TaV5Pt2 (space group P-4m2) | r2SCAN meta-GGA | net magnetic moment μ 0.00 μ_B/atom
palladous sulfate (space group C2/c), C substituting for O, 8f (0.17, 0.06, 0.79) | r2SCAN with HSE06 band edges (remark: further charges may be stable) | ε(+2/+1) − E_v 0.37 eV | E_c − ε(+2/+1) 2.78 eV | ε(+1/0) − E_v 0.93 eV | E_c − ε(+1/0) 2.23 eV
Ba2CdOsO6 (space group Fm-3m) | r2SCAN meta-GGA | C44 51.40 GPa | highest spin moment of any atom 1.402 μB | VRH Poisson's ratio 0.324 | longitudinal sound velocity v_l (polycrystalline) 5.173 km/s | shear sound speed (polycrystalline) 2.640 km/s | Debye temperature Θ_D from the average sound velocity 360.6 K
K2Cd (space group P6/mmm) | DFT-LDA | mean atomic volume 37.7 A^3/atom
TiTa5Ge3 (space group R3) | PET-OMat-S (machine-learned potential) | mean atomic volume 18.2 A^3/atom
Hf6P2N (space group C2/m) | r2SCAN meta-GGA | incompressibility 165 GPa
CuMn5O12 (space group C2/m) | r2SCAN+U+rVV10 | heat of formation -1.48 eV per atom
Cd3HgZn3S7 (space group R3m) | HSE06 hybrid DFT | heat of formation -0.72 eV per atom
amorphous Hf80Ta15Zr5 oxide | r2SCAN+rVV10 (remark: a learned potential made the glass) | average Born effective charge of Hf 5.06 e | average Born effective charge of O -2.51 e | average Born effective charge of Ta 5.96 e | average Born effective charge of Zr 5.11 e
a-Co74Ga5P21 (at.%) | r2SCAN meta-GGA (remark: a learned potential made the glass) | ρ 8.03 g/cm3
LaPt2B2C (space group I4/mmm) | r2SCAN meta-GGA | mean atomic volume 13.5 A^3/atom
MgSb2 (space group Immm) | r2SCAN+rVV10 | heat of formation -0.13 eV per atom